Simulation summary

We ran r2SCAN on Ge4La2Y3 [P21/c] and found that its mean Bader basin volume V_Bader of La is 24.3 Å³, its mean Bader basin volume V_Bader of Y is 17.1 Å³ and its mean Bader basin volume V_Bader of Ge is 33.3 Å³.